AlSF [P4/nmm, tetragonal] was studied in PET-OMat-S (machine-learned potential) (remark: doubtful: it relaxed to a cell whose proportions differ from the given one's by over 8%), where its cell volume equals 93.47 Å³ and its number of atoms in the cell equals 6. Within r2SCAN+rVV10, AlCaGe [P6̄m2, hexagonal] is found to have a cell volume of 135.7 Å³ and a number of formula units Z of 2. Co3Au3Sn2 [R-3m] was studied in DFT (PBEsol), where its cell volume (hexagonal axes, Z = 3) equals 394.6 Å³ and its volume per atom equals 16.44 Å³. PdMnFe₆B₄ [Amm2, orthorhombic] was studied in r2SCAN meta-GGA, where its cell volume equals 231.3 Å³ and its number of formula units Z equals 2. Within SCC-DFTB (tight binding), Ag5Si [Amm2] is found to have a cell volume (Z = 2) of 227.0 Å³. PtCs₂F₄Cl₂ [I4/mmm, tetragonal] was studied in DFT-LDA, where its cell volume equals 360.0 Å³ and its number of formula units Z equals 2. Within GFN1-xTB (tight binding), GaAl2P3 [I-4m2] is found to have a cell volume (12 atoms) of 261.1 Å³. Within DFT (PBE), ordered GaAl₀.₅In₀.₅O₃ [R3, rhombohedral] is found to have a cell volume (hexagonal axes, 30 atoms) of 311.0 Å³. Within DFT (PBEsol), ordered Hf₀.₅Ti₁.₅Ru [Amm2, orthorhombic] is found to have a cell volume of 186.8 Å³ and a number of atoms in the cell of 12. MgPbSeTe [Pmn2₁, orthorhombic] was studied in r2SCAN meta-GGA (remark: doubtful), where its cell volume (Z = 2) equals 249.8 Å³. Within r2SCAN meta-GGA, CaZn2As2 [P-3m1] is found to have a cell volume of 104.0 Å³ and a number of atoms in the cell of 5. ordered CsGa₀.₅Al₀.₅Se₂ [C2/c, monoclinic] was studied in r2SCAN meta-GGA, where its cell volume (64 atoms) equals 2065 Å³.